Simulation summary

Compound; Symmetry; Theory; Cv (r2SCAN, harmonic, T = 298 K) [J/(mol K)]
NbBe2B2; I4/mmm, tetragonal; r2SCAN, harmonic, at constant volume; 80.0